GeSiSe3 (C2/m, #12) by HSE06 + SOC => undoped carriers of each sign (900 K) 6.4e+15 per cm³
ordered Hg0.75Cd0.25Te (Pmn21, #31) by r2SCAN + SOC (remark: The undoped crystal's own electrons and holes change the coefficient by 10 μV/K or more up to 10¹⁹ per cm³ at 300 K, up to 10¹⁹ at 600 K and up to 10²⁰ at 900 K, and the second set's often at heavier doping and lower temperature too. Those values, of which some even have their sign reversed, hang on the gap, and on giving electrons and holes the same relaxation time. r2SCAN can close a real gap) => undoped carriers of each sign (300 K) 8.9e+17 per cm³, undoped carriers of each sign (600 K) 3.4e+18 per cm³, undoped carriers of each sign (900 K) 7.7e+18 per cm³